Simulation summary

At the r2SCAN level, Na2Ca2Si5O13 (space group P-1, No. 2) shows a r2SCAN high-frequency relative permittivity of 2.55. At the r2SCAN level, GeSi8C9 (space group I-4m2, No. 119) shows a r2SCAN high-frequency relative permittivity of 6.64. According to r2SCAN, Li2HgSnTe4 (space group I-4, No. 82) has a r2SCAN high-frequency relative permittivity of 7.39. According to r2SCAN, Co2Sn3Te3 (space group R-3, No. 148) has a r2SCAN high-frequency relative permittivity of 21.95. At the r2SCAN level, NaInS2 (space group R-3m, No. 166) shows a r2SCAN high-frequency relative permittivity of 5.34.